According to DFT-r2SCAN, MgBeCd4Se2Te4 (space group C2, no. 5) has a static permittivity of 10.

According to r²SCAN+rVV10, C4H7I2NS2 (space group Cc, no. 9) has a mean electron mass of 13.00 electron masses.

According to HISS, LaSc2NC2 (space group P-3m1, no. 164) (constrained to the LaSc2NO2 lattice) has a calculated band gap of 0.0 eV.

According to r²SCAN+U and HSE06, iron oxide (Fe10O11) (space group P-1, no. 2) has an electronic permittivity of 6.03, an ionic permittivity of 13.6, a refractive index of 2.46, a birefringence of 0.373, a reflectance below the gap of 0.177 and an electronic polarisability of 32.4 Å³ per formula unit.

At the r²SCAN+rVV10 level, a-SiO2–Bi2O3–HfO2 (62.1 mol% SiO2, 24.2 mol% Bi2O3, 13.7 mol% HfO2) (remark: a learned potential made the glass) shows a Cahill-Pohl minimum thermal conductivity at 300 K of 0.70 W/(m K), a Cahill-Pohl minimum thermal conductivity at high temperature of 0.75 W/(m K), a longitudinal speed of sound of 3.71 km/s and a transverse speed of sound of 2.13 km/s.

At the DFT-r2SCAN level, nickel platinum silicide (Ni3Pt4Si) (space group I4/mmm, no. 139) shows a states at Fermi level with spin-orbit coupling of 0.97 per eV per atom and a cohesive energy with spin-orbit coupling of 5.14 eV/atom.

At the DFT-r2SCAN level, sodium neptunium nitride (NaNpN2) (space group C2/m, no. 12) shows an electron mass (along b) of 2.8 m_e, an electron mass (at 2° from a) of 5.5 m_e and an electron mass (at 2° from the normal to the ab plane) of 38 m_e.

According to DFT-PBEsol, zirconium manganese silicide (Zr2Mn3Si) (space group P63/mmc, no. 194) has a density of 7.45 g/cm³, an energy above competing phases of -14 meV/atom and a states at Fermi level of 1.00 per eV per atom.